Simulation summary

sudburyite (palladium antimonide) (P63/mmc) was studied in r2SCAN, where its elastic constant (C11) equals 154 GPa, its elastic constant (C12) equals 112 GPa, its elastic constant (C13) equals 82.6 GPa, its elastic constant (C33) equals 176 GPa and its elastic constant (C44) equals 43.8 GPa.
Within r2SCAN, CoNi3Si4 (P21/m) is found to have a shear modulus of 90.2 GPa, a Young's modulus of 234 GPa, a Poisson ratio of 0.29, a density of 6.11 g/cm³, a hydrostatic bulk modulus of 189 GPa and a universal anisotropy index of 3.0.
tetragonal CuO4Y2 (I4/mmm) was studied in r2SCAN+U, where its formation energy equals -3.02 eV per atom.
Within HSE06, rhombohedral AgF2H (R-3m) is found to have a calculated smallest direct gap of 3.553 eV.
Within r2SCAN, monoclinic Mo2V9 (C2/m) is found to have a hydrostatic bulk modulus of 198 GPa.
Within r2SCAN+rVV10, orthorhombic CH10AlFN2O6P2 (Cmcm) is found to have an energy above hull of 0.0 meV/atom, a cohesive energy of 4.46 eV/atom and a density of 1.97 g/cm³.
Within r2SCAN+U, orthorhombic CuMg30O32Zn (Pmmm) is found to have a volume of 9.3 Å³ per atom.
rhombohedral Li4S8ThY3 (R-3m) was studied in r2SCAN, where its interband ε2 (3 eV) equals 0.06 and its interband ε2 (5 eV) equals 5.2.
Within PBEsol, cubic GaLi2Mg (F-43m) (wavelength: 633, thickness: 10) is found to have a redness a* of -11, a yellowness b* of -13, a chroma C* of 17, a share of sunlight that a flat surface absorbs of 33 %, a transmittance of daylight through a film 10 nm thick of 15 % and a width of the hyperbolic range of photon energy of 0.00 eV.
Cd2Sb2O7 (Imma) was studied in r2SCAN (remark: without LO-TO splitting), where its highest zone-center phonon frequency equals 872 cm⁻¹.
triclinic Fe3O24P6TiV2 (P1) was studied in r2SCAN+U, where its shear modulus equals 50.0 GPa, its Young's modulus equals 135 GPa, its Poisson ratio equals 0.35, its density equals 3.41 g/cm³, its hydrostatic bulk modulus equals 148 GPa and its universal anisotropy index equals 0.55.
Within HSE06, orthorhombic PtSeSn (Pca21) is found to have a calculated band gap of 0.69 eV.
Within r2SCAN+rVV10 with HSE06 band edges, hydrogen in an interstitial position in tetragonal AgTe2Y (P-421m) is found to have a transition level above valence band (+1/-1) of 0.66 eV and a transition level below conduction band (+1/-1) of 0.79 eV.
Within r2SCAN, the (110) surface of Pr2Pd2In (P4/mbm) (ending in half a plane of Pr over 2 In and, on the other side, ending in half a plane of Pr over Pd) is found to have a mean surface energy of 1.18 J/m² and a mean tensile surface stress averaged over directions of 0.8 N/m.
cubic GaMnRhRu (F-43m) was studied in r2SCAN, where its elastic constant (C11) equals 321 GPa, its elastic constant (C12) equals 157 GPa and its elastic constant (C44) equals 140 GPa.
amorphous BeHfO3 on InGaAs2 was studied in dielectric-dependent PBE0 (remark: a learned potential made the glass; this method failed its lab check), where its calculated insulator gap equals 6.545 eV.
Within r2SCAN+rVV10 with HSE06 band edges, hydrogen in an interstitial position in trigonal ordered MgTe0.5S0.5 (P3m1) (under the most favorable growth conditions for the defect) is found to have a formation energy with Fermi level in mid gap of 1.87 eV.
Within r2SCAN, hexagonal InPtTb (10-10) (P-62m) (Tb termination above Pt) is found to have an outer atoms move out from slab middle (Tb) of -0.26 Å.
Within r2SCAN, tetragonal Au3Mg4Rh (P4/mmm) is found to have an interband ε2 (0.5 eV) of 75, an interband ε2 (0.75 eV) of 55, an interband ε2 (1 eV) of 53, an interband ε2 (1.25 eV) of 38, an interband ε2 (1.5 eV) of 27 and an interband ε2 (2 eV) of 13.
Within r2SCAN+U, SrAg3Ni4O12 (Im-3) is found to have a mean Bader basin volume (Ag) of 12.5 Å³, a mean Bader basin volume (Sr) of 13.7 Å³, a mean Bader basin volume (Ni) of 7.3 Å³ and a mean Bader basin volume (O) of 10.2 Å³.
Within r2SCAN+U, rhombohedral NiO9P3Tl (R3) is found to have a net magnetic moment of 0.14 μB per atom.
Within r2SCAN, hexagonal AgSn3Zr5 (P63/mcm) is found to have a field gradient Vzz (Ag) of -2.41 ×10²¹ V/m², a field gradient's asymmetry (Ag) of 0.00, a field gradient Vzz (Sn) of 5.51 ×10²¹ V/m² and a field gradient's asymmetry (Sn) of 0.78.
Within r2SCAN, orthorhombic ordered Ba0.5Ca0.5O (0 0 1) (Pnma) (O termination above Ca, from the bulk band edges) is found to have a surface electron affinity of 1.87 eV.
Electron transport in tetragonal CuNaSe (P4/nmm) was studied in r2SCAN + spin-orbit coupling (remark: The undoped crystal's own electrons and holes change the coefficient by 10 μV/K or more up to 10¹⁸ per cm³ at 900 K, and the second set's often at heavier doping and lower temperature too. Those values hang on the gap, and on giving electrons and holes the same relaxation time. r2SCAN usually makes a gap too narrow. HSE06 gives these bands a gap of 1.16 eV), where its highest power factor over relaxation time (300 K) equals 1.4 ×10¹⁰ W/(m K² s), its highest power factor over relaxation time (600 K) equals 3.8 ×10¹⁰ W/(m K² s) and its highest power factor over relaxation time (900 K) equals 6.9 ×10¹⁰ W/(m K² s).
Within PET-OMat-S (machine-learned potential), rhombohedral molybdenum diboride is found to have a lowest optical phonon at the zone centre (negative if imaginary) of 180.1 cm⁻¹.
Holes in K5AuP2 (P63/mmc) was studied in r2SCAN + spin-orbit coupling (remark: The undoped crystal's own electrons and holes change the coefficient by 10 μV/K or more up to 10¹⁸ per cm³ at 600 K and up to 10¹⁹ at 900 K, and the second set's often at heavier doping and lower temperature too. Those values, of which some even have their sign reversed, hang on the gap, and on giving electrons and holes the same relaxation time. r2SCAN usually makes a gap too narrow. HSE06 gives these bands a gap of 1.23 eV), where its Seebeck coefficient at 300 K (doping 1e+18 per cm³) equals 752 μV/K, its Seebeck coefficient at 300 K (doping 1e+19 per cm³) equals 554 μV/K, its Seebeck coefficient at 300 K (doping 1e+20 per cm³) equals 355 μV/K and its Seebeck coefficient at 300 K (doping 1e+21 per cm³) equals 156 μV/K.
orthorhombic CoNb2Si2 (Immm) was studied in r2SCAN, where its magnetisation equals 0.067 T and its spin polarisation at Fermi level equals -22 %.
Within r2SCAN+rVV10, trigonal Bi2La3Te (P-3m1) is found to have a nearest neighbours (La–Bi) of 3.27 Å and a nearest neighbours (La–Te) of 3.29 Å.
Within HSE06 + spin-orbit coupling, orthorhombic Bi2CaSrZn (Cmc21) is found to have a undoped conductivity over relaxation time (a, 300 K) of 6.3 ×10¹⁸ per Ω m s, a undoped conductivity over relaxation time (a, 600 K) of 9.1 ×10¹⁸ per Ω m s, a undoped conductivity over relaxation time (a, 900 K) of 13 ×10¹⁸ per Ω m s, a undoped conductivity over relaxation time (b, 300 K) of 2.3 ×10¹⁸ per Ω m s, a undoped conductivity over relaxation time (b, 600 K) of 3.2 ×10¹⁸ per Ω m s and a undoped conductivity over relaxation time (b, 900 K) of 4.3 ×10¹⁸ per Ω m s.
Within r2SCAN, orthorhombic In3La4Si (Pmm2) is found to have a shear modulus of 28.5 GPa, a Young's modulus of 72.4 GPa, a Poisson ratio of 0.27, a density of 6.13 g/cm³, a hydrostatic bulk modulus of 52.7 GPa and a universal anisotropy index of 0.67.
monoclinic ordered AuSe0.5S0.5 (Cm) (600 K) was studied in r2SCAN+rVV10, where its median speed (heat carriers along the worst direction) equals 0.69 km/s and its median lifetime (heat carriers along the worst direction) equals 16 ps.
Ca3CdTe4 (P-43m) was studied in r2SCAN, where its bulk modulus equals 30 GPa.